We ran DFT-r2SCAN on CmBN2 (R-3c, #167) and found that its electron band mass is 1.30 m_0.
When ordered In0.5Al0.5P (P-4m2, #115) is calculated with DFT-r2SCAN, the electron band mass is 0.43 m_0.